DFT results

r²SCAN gives TiNb2P (Cmcm) a Ti 3d contribution to N(E_F) in states per eV per Ti atom of 0.76, a Nb 4d contribution to N(E_F) in states per eV per Nb atom of 0.55 and a P 3p contribution to N(E_F) in states per eV per P atom of 0.056. r²SCAN predicts that PrFe4P12 (Im-3) has a Pr 5d contribution to N(E_F) in states per eV per Pr atom of 0.062, a Fe 3d contribution to N(E_F) in states per eV per Fe atom of 0.72 and a P 3p contribution to N(E_F) in states per eV per P atom of 0.24. r²SCAN gives ScNiRhSi3 (I4/mmm) a Sc 3d contribution to N(E_F) in states per eV per Sc atom of 0.71, a Ni 3d contribution to N(E_F) in states per eV per Ni atom of 0.21, a Rh 4d contribution to N(E_F) in states per eV per Rh atom of 0.28 and a Si 3p contribution to N(E_F) in states per eV per Si atom of 0.19. r²SCAN predicts that LaRuPN (P4/nmm) has a La 5d contribution to N(E_F) in states per eV per La atom of 0.39, a La 4f contribution to N(E_F) in states per eV per La atom of 0.082, a Ru 4d contribution to N(E_F) in states per eV per Ru atom of 0.41, a P 3p contribution to N(E_F) in states per eV per P atom of 0.078 and a N 2p contribution to N(E_F) in states per eV per N atom of 0.10. r²SCAN predicts that Nb14PtSn (Cmmm) has a Nb 4d contribution to N(E_F) in states per eV per Nb atom of 0.85, a Pt 5d contribution to N(E_F) in states per eV per Pt atom of 0.34, a Sn 5s contribution to N(E_F) in states per eV per Sn atom of 0.041 and a Sn 5p contribution to N(E_F) in states per eV per Sn atom of 0.26. r²SCAN predicts that YCuGe3 (P2/m) has an Y 4d contribution to N(E_F) in states per eV per Y atom of 0.27, a Cu 3d contribution to N(E_F) in states per eV per Cu atom of 0.060, a Ge 4s contribution to N(E_F) in states per eV per Ge atom of 0.040 and a Ge 4p contribution to N(E_F) in states per eV per Ge atom of 0.14. r²SCAN gives MoPt14Zn (P4/mmm) a Mo 4d contribution to N(E_F) in states per eV per Mo atom of 1.13, a Pt 5d contribution to N(E_F) in states per eV per Pt atom of 0.99 and a Zn 3d contribution to N(E_F) in states per eV per Zn atom of 0.012. r²SCAN+rVV10 gives AgGeTe2 (Pmn21) an Ag 4d contribution to N(E_F) in states per eV per Ag atom of 0.21, a Ge 4s contribution to N(E_F) in states per eV per Ge atom of 0.10, a Ge 4p contribution to N(E_F) in states per eV per Ge atom of 0.16, a Te 5s contribution to N(E_F) in states per eV per Te atom of 0.019 and a Te 5p contribution to N(E_F) in states per eV per Te atom of 0.64.